Q: What does r2SCANh give for BaY₂NiO₅ in Immm?
A: The cell volume is 244.3 Å³ and the number of formula units Z is 2.

Q: What does r²SCAN give for V₄Zn₅ in I4/mmm?
A: The cell volume is 247.1 Å³, the number of atoms in the cell is 18 and the volume per atom is 13.73 Å³.

Task: estimate the PET-OMat-S (machine-learned potential) result for ThBi2 in P4/nmm.
Answer: cell volume (6 atoms) 195.3 Å³

Task: estimate the r²SCAN result for Ni₆AlSi in P4/mmm.
Answer: cell volume 85.76 Å³ and number of formula units Z 1

Q: What does GGA-PBEsol give for FeAl₆Ge₂ in P6̄2m?
A: The cell volume is 141.5 Å³ and the number of atoms in the cell is 9.

Q: What does PET-OMat-S+D3(BJ) (machine-learned potential) give for rhombohedral YOF?
A: The cell volume (hexagonal axes, 18 atoms) is 236.4 Å³.

Q: What does MACE-MPA-0 (machine-learned potential) give for MoPt₂Al₄ in R3̄m?
A: The cell volume (hexagonal axes) is 326.8 Å³ and the number of formula units Z is 3.

Q: What does r2SCAN+rVV10 give for KYZnTe₃ in Cmcm?
A: The cell volume (Z = 4) is 777.6 Å³ and the volume per atom is 32.40 Å³.

Task: estimate the r²SCAN result for KFe(CN₂)₂ in I4̄2d.
Answer: cell volume 617.3 Å³ and number of atoms in the cell 32

Task: estimate the r²SCAN result for K₄Na₄O₂ICl₃ in Amm2.
Answer: cell volume 767.6 Å³, number of atoms in the cell 28 and volume per atom 27.42 Å³

Task: estimate the PBE+D3(BJ) result for GeSSe in P3m1.
Answer: cell volume (3 atoms) 62.39 Å³ and volume per atom 20.80 Å³

Task: estimate the r²SCAN result for SrZr2O5 in P63.
Answer: cell volume (32 atoms) 449.3 Å³ and volume per atom 14.04 Å³

Task: estimate the r2SCAN+rVV10 result for LiNdSb₂ in P4/nmm.
Answer: cell volume 204.2 Å³ and number of formula units Z 2

Q: What does r²SCAN give for Ag5PdAl in P1?
A: The cell volume is 115.8 Å³, the number of atoms in the cell is 7 and the volume per atom is 16.54 Å³.

Task: estimate the GGA-PBEsol result for ZnCuP in P6̄2m.
Answer: cell volume (9 atoms) 122.6 Å³

Q: What does GGA-PBE give for Mn₄PtNi₅ in P4/mmm?
A: The cell volume (10 atoms) is 125.1 Å³.

Q: What does DFT-LDA give for KNaBa₂Br₆ in R3?
A: The cell volume (hexagonal axes, 30 atoms) is 1060 Å³ and the volume per atom is 35.34 Å³.

Q: What does GGA-PBEsol give for VTiTaC3 in C2 (remark: doubtful: it relaxed to a cell whose proportions differ from the given one's by over 8%)?
A: The cell volume is 118.9 Å³ and the number of atoms in the cell is 12.

Task: estimate the r²SCAN result for LiPaN₂ in I4₁/amd.
Answer: cell volume 222.7 Å³, number of atoms in the cell 16 and volume per atom 13.92 Å³

Task: estimate the PET-OMat-S (machine-learned potential) result for MnLi in Pm3̄m.
Answer: cell volume (Z = 1) 29.18 Å³

Q: What does PBE+U give for LiV4Fe3O12 in R-3?
A: The cell volume (hexagonal axes) is 619.8 Å³, the number of formula units Z is 3 and the volume per atom is 10.33 Å³.

Task: estimate the r²SCAN result for LiSb₃O₈ in P2₁/c.
Answer: cell volume 271.7 Å³, number of formula units Z 2 and volume per atom 11.32 Å³

Task: estimate the DFT-LDA result for MnMoH in P3m1.
Answer: cell volume 27.20 Å³, number of atoms in the cell 3 and volume per atom 9.067 Å³

Task: estimate the r²SCAN result for Mn₂CoPt₂Cu₃ in Amm2.
Answer: cell volume 213.3 Å³ and number of formula units Z 2

Task: estimate the r²SCAN result for Na₃PO₄ in I4̄2m.
Answer: cell volume 215.9 Å³, number of formula units Z 2 and volume per atom 13.49 Å³

Task: estimate the r2SCAN+rVV10 result for K2Cd2SeS2 in C2/m.
Answer: cell volume (Z = 2) 397.5 Å³

Task: estimate the HSE result for Si₆CGe₅ in C2.
Answer: cell volume (Z = 2) 455.3 Å³ and volume per atom 18.97 Å³

Task: estimate the HSE result for RbK₂Yb₃S₆ in C2/m.
Answer: cell volume (Z = 2) 637.6 Å³ and volume per atom 26.57 Å³

Q: What does r2SCAN+rVV10 give for BaO in P6₃/mmc?
A: The cell volume (Z = 2) is 98.20 Å³.

Task: estimate the r²SCAN result for C15 YAl₂.
Answer: cell volume 484.4 Å³, number of formula units Z 8 and volume per atom 20.18 Å³

Q: What does GGA-PBEsol give for chalcopyrite ZnGeSb₂ in I4̄2d?
A: The cell volume is 450.3 Å³ and the number of atoms in the cell is 16.

Task: estimate the PBE+D3(BJ) result for Bi2SbAsSeTe5 in Pm.
Answer: cell volume (Z = 1) 305.4 Å³